DFT results

Compound, Symmetry, System, Method, Surface energy [J/m2]
Heusler Ni2TiGa, Fm-3m, "(100) surface, ending in half a plane of Ni over TiGa", DFT (r2SCAN), 2.46